Simulation summary

| Crystal | Symmetry | Functional | Remark | Result |
|---|---|---|---|---|
| CsNa2SbSe4 | I-42m | MACE-MPA-0 (machine-learned potential) | - | unit cell volume (16 atoms) 567.4 Å³ |
| MoO3 | Cmcm | DFT-LDA | - | unit-cell volume 190.2 Å³; number of atoms in the cell 16 |
| ordered ZrSi0.5Ge0.5O4 | Cm, monoclinic | DFT (PBEsol) | - | unit cell volume (24 atoms) 300.7 Å³ |
| trigonal tellurium | P3121, trigonal | MACE-MPA-0 (machine-learned potential) | doubtful: it relaxed to a cell whose proportions differ from the given one's by over 8% | unit cell volume (3 atoms) 97.85 Å³; volume per atom 32.62 Å³ |
| LuVGe | I4/mmm, tetragonal | r2SCAN meta-GGA | - | unit cell volume 231.1 Å³; number of formula units Z 4 |
| FeSi-type manganese silicide | - | HSE06 hybrid DFT | doubtful | unit-cell volume (8 atoms) 101.1 Å³ |
| Y8RhPt5 | I-4 | r2SCAN meta-GGA | - | unit-cell volume (28 atoms) 656.9 Å³ |
| Pt3CuAl4 | R3, rhombohedral | EAM (force field) | - | cell volume (hexagonal axes) 357.3 Å³; number of atoms in the cell 24; volume per atom 14.89 Å³ |
| Mn4Fe2PtNi3 | P4mm, tetragonal | DFT (PBEsol) | - | unit cell volume (Z = 1) 114.1 Å³; volume per atom 11.41 Å³ |
| ordered In0.375Ga0.5Al0.125Se | P3m1, trigonal | PBE+D3(BJ) | - | unit cell volume (16 atoms) 419.1 Å³; volume per atom 26.19 Å³ |
| Nb2P3 | P-6m2, hexagonal | MACE-MPA-0 (machine-learned potential) | - | volume of the conventional unit cell (5 atoms) 81.98 Å³ |
| K7Ba2Ta3Se15 | P21, monoclinic | rev-vdW-DF2 | - | cell volume 1483 Å³; number of formula units Z 2 |
| YGa2Al3N6 | Cm, monoclinic | DFT (PBE) | - | unit cell volume 291.3 Å³; number of atoms in the cell 24 |
| Sr2ScAs2 | Ibam, orthorhombic | r²SCAN+rVV10 | - | unit-cell volume (20 atoms) 584.4 Å³ |
| Co6AlGe | P4/mmm | r2SCAN meta-GGA | - | volume of the unit cell (8 atoms) 90.40 Å³ |
| Co3RhSb4 | P2/m, monoclinic | r2SCAN meta-GGA | - | cell volume V 139.4 Å³; number of atoms in the cell 8; volume per atom 17.42 Å³ |
| MgY2B6 | P6/mmm | PET-MAD-S 1.6 (machine-learned potential) | - | volume of the conventional unit cell (9 atoms) 102.4 Å³ |
| alpha-silver aluminum oxide | - | DFT-LDA | - | volume of the conventional unit cell (hexagonal axes, Z = 3) 120.7 Å³ |
| In4NP2As | Pm, monoclinic | GFN1-xTB (tight binding) | - | unit cell volume (8 atoms) 194.2 Å³ |
| CsLi2Cl3 | Cmcm, orthorhombic | DFT (PBEsol) | - | unit-cell volume (24 atoms) 623.3 Å³ |
| CsBaClI2 | P4/mmm, tetragonal | DFT (PBE) | - | unit cell volume (Z = 1) 280.0 Å³ |
| rock-salt scandium mononitride | - | DFT (PBE) | - | cell volume V (8 atoms) 92.20 Å³; volume per atom 11.52 Å³ |
| InGa3Te2Se2 | R3m | r²SCAN+D3(BJ) | - | unit cell volume (hexagonal axes) 685.2 Å³; number of formula units Z 3; volume per atom 28.55 Å³ |
| TaNbS5 | I4mm, tetragonal | DFT (PBEsol) | - | conventional cell volume 470.1 Å³; number of formula units Z 2 |